{"compound": "BaFe2Al9", "space_group": "P6/mmm", "method": "DFT-r2SCAN", "remark": "With all its spins parallel, the crystal lies 29 meV per spin above this order in r2SCAN, which is far less than in the model. So its spins don't follow the model, and none of these values can be relied on", "bandwidth of the spin-wave dispersion [meV]": 289, "maximum spin-wave velocity [km/s]": 110, "spin-wave velocity along the slowest direction [km/s]": 85}
{"compound": "NiRhIr", "space_group": "C2/m, monoclinic", "method": "DFT-r2SCAN", "bandwidth of the spin-wave dispersion [meV]": 331}
{"compound": "Sc4TeSe", "space_group": "P21/m", "method": "DFT-r2SCAN", "bandwidth of the spin-wave dispersion [meV]": 450}